DFT results

Compound, Symmetry, System, Method, Remark, Result
NbO(AsO4), P4/n, "interstitial As, in the growth that favours it most", r2SCAN with HSE06 band edges, further charges may be stable, formation energy (EF = Eg/2) 2.41 eV
Ba3Al2Bi4, C2/c, -, r2SCAN+rVV10, -, electron effective mass along b 0.19 m₀; effective electron mass at 16° to the c direction 0.34 m₀; me* at 16° from the (100) plane normal 1.4 m₀